Calculated properties

an optimally tuned hybrid (PBE-based) predicts that cinnabar-type HgSe (space group P3₂21, No. 154) has a tuned short-range exact-exchange admixture of 25.0 % and a Wannier spread Ω of the orbital used for tuning of 3.60 Å².

an optimally tuned hybrid (PBE-based) predicts that triclinic Rb₂CuInI₆ (space group P1, No. 1) has a tuned short-range exact-exchange admixture of 42.5 % and a Wannier spread Ω of the orbital used for tuning of 2.66 Å².

an optimally tuned hybrid (PBE-based) gives hexagonal Tl₃OBr (space group P6₃/mmc, No. 194) a tuned short-range exact-exchange admixture of 12.6 % and a Wannier spread Ω of the orbital used for tuning of 2.49 Å².

an optimally tuned hybrid (PBE-based) gives tetragonal Ca₃PbSe₄ (space group I4/mmm, No. 139) a tuned short-range exact-exchange admixture of 30.4 % and a Wannier spread Ω of the orbital used for tuning of 5.39 Å².

an optimally tuned hybrid (PBE-based) gives InTeI (space group P3m1) a tuned short-range exact-exchange admixture of 43.7 % and a Wannier spread Ω of the orbital used for tuning of 2.38 Å².

an optimally tuned hybrid (PBE-based) gives Cs2PoO3 (space group P21/c) a tuned short-range exact-exchange admixture of 22.9 % and a Wannier spread Ω of the orbital used for tuning of 2.57 Å².

an optimally tuned hybrid (PBE-based) gives ilmenite NaSbO3 (space group R-3) a tuned short-range exact-exchange admixture of 25.5 % and a Wannier spread Ω of the orbital used for tuning of 0.89 Å².

an optimally tuned hybrid (PBE-based) gives rhombohedral CsYZnTe₃ (space group R3m, No. 160) a tuned short-range exact-exchange admixture of 37.0 % and a Wannier spread Ω of the orbital used for tuning of 3.42 Å².

an optimally tuned hybrid (PBE-based) gives vacancy-ordered double perovskite Rb₂PdBr₆ a tuned short-range exact-exchange admixture of 36.6 % and a Wannier spread Ω of the orbital used for tuning of 3.25 Å².

an optimally tuned hybrid (PBE-based) gives orthorhombic SnBrF (space group Pnma, No. 62) a tuned short-range exact-exchange admixture of 39.8 % and a Wannier spread Ω of the orbital used for tuning of 1.88 Å².